Simulation summary

Calculations on Ni7In2GaAs2 (C2/m) with r2SCAN yield a first-neighbor distance r(Ni–As) of 2.31 Å, a first-neighbor distance r(Ni–Ga) of 2.51 Å, a first-neighbor distance r(Ni–In) of 2.51 Å and a shortest Ni–Ni distance of 2.51 Å.
With r²SCAN+rVV10, we obtain for C8H24Cl2CuN4O8 (P-1) a modulus of rigidity of 6.9 GPa, a Young's modulus E of 17.9 GPa, a ν of 0.31, a volumetric mass density of 1.84 g/cc, a bulk modulus B of 14.4 GPa and a Ranganathan–Ostoja-Starzewski anisotropy index of 1.4.